{"compound": "Na2PdCl6", "space_group": "#14", "method": "r2SCAN meta-GGA", "energy above the hull (EAH) [meV per atom]": 0.0, "cohesive energy E_c [eV per atom]": 2.82, "density [g/cm^3]": 2.91}
{"compound": "SrCu2In3", "space_group": "#63", "method": "r2SCAN meta-GGA", "color coordinate L*": 83, "a* value": -1, "b*": -1, "C*_ab": 2}
{"compound": "CuNiPt2O6", "space_group": "#65", "method": "r²SCAN+U", "O 2p orbital occupancy per atom": 4.9, "barycentre of the filled part of the O 2p band referenced to the valence band edge E_v [eV]": -4.50}
{"compound": "ScPdAgGa", "space_group": "#216", "method": "r2SCAN meta-GGA", "real dielectric function ε_1(633 nm)": -7.1, "imaginary dielectric function ε_2(633 nm)": 8.8}
{"compound": "Na3RhF7", "space_group": "#8", "method": "r2SCAN meta-GGA", "T_C [K]": 1.8, "magnetic ordering temperature in the mean-field approximation [K]": 2.3, "Weiss constant θ [K]": 2.3, "bandwidth of spin-wave excitations [meV]": 1.8, "magnon stiffness [meV Å²]": 6.2, "micromagnetic exchange stiffness [pJ/m]": 0.02}
{"compound": "MnNi7As2Te2", "space_group": "#139", "method": "r2SCAN meta-GGA", "Mn 3d orbital occupancy per atom": 5.6, "occupied Mn 3d band centre relative to E_F [eV]": -2.72, "Ni 3d orbital occupancy per atom": 8.9, "occupied Ni 3d band centre relative to E_F [eV]": -2.06, "As 4s orbital occupancy per atom": 1.7, "occupied As 4s band centre relative to E_F [eV]": -11.51}
{"compound": "BiSc6S3", "space_group": "#11", "system": "(10-1) facet, terminated by Bi (out of BiSc), with Sc beneath and, on the other side, S-terminated, with Sc (out of BiSc) and Sc beneath", "method": "r2SCAN meta-GGA", "mean specific surface energy [J m-2]": 0.78, "mean direction-averaged surface stress (tensile positive) [N/m]": 0.7}
{"compound": "GaAl5N5P", "space_group": "#156", "method": "HSE12", "theoretical electronic band gap [eV]": 0.00}